crystal	space group	method	R(450 nm) [%]	R(550 nm) [%]	R(633 nm) [%]	R(650 nm) [%]
Ba₂Pd₅Zn₁₂	R3̄m, #166	r2SCAN	55	62	68	69
IrZn3	I4/mmm	r2SCAN	41	41	45	47
RhGa₄Al	I4/mcm, #140	r2SCAN	60	59	54	53
Al	Pm3̄n, #223	r2SCAN	92	92	93	93